Crystal	Space group	Case	Theory	Remark	Result	lab value
CaTeMoO6	#113	-	HSE06+BSE	-	binding energy of the lowest direct exciton 0.798 eV; energy of the lowest bright exciton 3.591 eV; onset of strong absorption (10 per μm) 3.455 eV; reflectance at 589 nm 15.60 %; refractive index at 589 nm 2.305	-
SrCF	#12	-	G0W0+BSE	-	binding energy of the lowest direct exciton 1.467 eV; energy of the lowest bright exciton 5.793 eV; refractive index at 589 nm with excitons 1.677	-
pyrochlore La2Zr2O7	-	ε_biax = +2.4% in the (111) plane, all other strains zero	HSE06+BSE	doubtful	binding energy of the lowest direct exciton 0.462 eV; refractive index at 589 nm with excitons 2.139	-
BeO	P42/mnm	+1% uniaxial strain along [001]	HSE06+BSE	-	binding energy of the lowest direct exciton 0.735 eV; refractive index at 589 nm with excitons 1.755	unstrained BeO (P63mc): refractive index = 1.73; unstrained BeO (wurtzite, P63mc): exciton binding energy = 175 meV
Zr3GeO8	#215	-	G0W0+BSE	-	binding energy of the lowest direct exciton 0.796 eV; energy of the lowest bright exciton 4.987 eV; refractive index at 589 nm with excitons 2.240	-
CaSiN2	#122	-	HSE06+BSE	-	binding energy of the lowest direct exciton 0.639 eV; energy of the lowest bright exciton 4.958 eV; refractive index at 589 nm with excitons 2.213	-
Sc2YAlO6	#148	-	HSE06+BSE	-	binding energy of the lowest direct exciton 0.907 eV; energy of the lowest bright exciton 5.441 eV; refractive index at 589 nm with excitons 2.082	-
BaZrAs2O8	#12	-	G0W0+BSE	-	binding energy of the lowest direct exciton 1.215 eV; energy of the lowest bright exciton 6.064 eV; refractive index at 589 nm with excitons 1.738	-
CB4Cl6O	#160	-	HSE06+BSE	-	binding energy of the lowest direct exciton 2.477 eV; refractive index at 589 nm with excitons 1.823	-
KMnCl3	Pm-3m	-3% biaxial strain in the (111) plane, other dimensions held	G0W0+BSE	-	binding energy of the lowest direct exciton 1.111 eV; energy of the lowest bright exciton 5.877 eV; refractive index at 589 nm with excitons 1.723	-
CsO4Br	#216	-	HSE06+BSE	-	binding energy of the lowest direct exciton 3.678 eV; energy of the lowest bright exciton 3.913 eV	-
ilmenite-type ZnTiO3	R-3	-	HSE06+BSE	-	binding energy of the lowest direct exciton 0.536 eV; energy of the lowest bright exciton 4.267 eV; refractive index at 589 nm with excitons 2.329	-
Na5CuO2Te	#123	-	G0W0+BSE	-	binding energy of the lowest direct exciton 1.589 eV	-
scheelite-type CaWO4	-	shear strain of +6.75% between the [110] and [001] directions	HSE06+BSE	-	binding energy of the lowest direct exciton 1.404 eV; energy of the lowest bright exciton 4.472 eV; reflectance at 589 nm 12.01 %; refractive index at 589 nm 2.061	unstrained CaWO4 (tetragonal, I41/a): refractive index = 1.92 (anisotropic)
Ba3SrNb2O9	#164	-	HSE06+BSE	-	binding energy of the lowest direct exciton 0.733 eV; energy of the lowest bright exciton 3.958 eV; refractive index at 589 nm with excitons 2.204	-
BaSiSb2O8	C2/m	-	HSE06+BSE	-	binding energy of the lowest direct exciton 0.910 eV; energy of the lowest bright exciton 3.077 eV; refractive index at 589 nm with excitons 1.939	-
C14H24Ge2	#12	-	HSE06+BSE	-	binding energy of the lowest direct exciton 2.421 eV; refractive index at 589 nm with excitons 1.747	-
Ca2Nb2O7	#12	-1% equibiaxial strain in (001)	HSE06+BSE	-	binding energy of the lowest direct exciton 1.558 eV; energy of the lowest bright exciton 4.338 eV; refractive index at 589 nm with excitons 1.977	unstrained Ca2Nb2O7 (phase not stated): refractive index = 2.17 (single crystal, greatest principal value)
Ba2YAuO6	#225	-	HSE06+BSE	-	binding energy of the lowest direct exciton 1.085 eV	-
C10H22	P-1	at 2 GPa	HSE06+BSE	-	binding energy of the lowest direct exciton 1.510 eV; energy of the lowest bright exciton 7.178 eV; refractive index at 589 nm with excitons 1.761	-
tetragonal LaVO4	#141	-	HSE06+BSE	doubtful	binding energy of the lowest direct exciton 1.065 eV; energy of the lowest bright exciton 3.993 eV; refractive index at 589 nm with excitons 2.087	-
Rb4HCl3	#221	-	G0W0+BSE	-	binding energy of the lowest direct exciton 1.431 eV; energy of the lowest bright exciton 5.164 eV; refractive index at 589 nm with excitons 1.626	-
ordered BCl1.5I1.5	#6	-	G0W0+BSE	-	binding energy of the lowest direct exciton 2.605 eV; energy of the lowest bright exciton 4.697 eV; refractive index at 589 nm with excitons 1.684	-
RbKAlF5	#47	-	HSE06+BSE	-	binding energy of the lowest direct exciton 1.753 eV; energy of the lowest bright exciton 7.112 eV; refractive index at 589 nm with excitons 1.427	-
HfSiO4	#65	-	HSE06+BSE	-	binding energy of the lowest direct exciton 0.492 eV; refractive index at 589 nm with excitons 2.018	-
Ba2ScNbO6	#12	lattice parameters set to Sr2ScNbO6 values	HSE06+BSE	-	binding energy of the lowest direct exciton 0.470 eV; refractive index at 589 nm with excitons 2.325	-
Ba2LaNbO6	#225	-	HSE06+BSE	doubtful	binding energy of the lowest direct exciton 0.854 eV; energy of the lowest bright exciton 3.988 eV; refractive index at 589 nm with excitons 2.169	-